DFT results

* double perovskite Pb2MgTeO6 in R-3: r²SCAN density-of-states mass of the electrons 0.63 mₑ, electron mass in the lightest direction 0.55 mₑ, electron mass in the heaviest direction 0.69 mₑ, electrons' distance to the next band at their edge 3.93 eV, density-of-states mass of the holes 4.64 mₑ, hole mass in the lightest direction 0.96 mₑ
* NbMo3N4 in P-6m2: MACE-MPA-0 (machine-learned potential) elastic constant C44 177.3 GPa, Poisson's ratio (Hill average) 0.288, longitudinal speed of sound in a polycrystal 8.590 km/s, transverse speed of sound in a polycrystal 4.689 km/s, elastic Debye temperature 716.9 K